Bi5O7(NO3) [P21/c], Zr on Bi's site, site 4e at 0.35 0.69 0.91, in equilibrium with the phases into which the crystal would decompose; r2SCAN with HSE06 band edges (remark: further charges may be stable); formation energy with Fermi level in mid gap: 1.62 eV
bcc chromium; PBEsol+SOC; density of states within about 0.2 eV of the Fermi level: 0.696 states/eV per atom
base-centered orthorhombic (BCO) nitinol; r²SCAN; reflectance (450 nm): 53 %; reflectance (550 nm): 52 %; reflectance (633 nm): 54 %; reflectance (650 nm): 55 %
hexagonal Ta$_{4}$Rh$_{3}$ [P6/mmm]; PET-OMat-S (machine-learned potential); lowest optical phonon at the zone centre (negative if imaginary): 50.64 cm⁻¹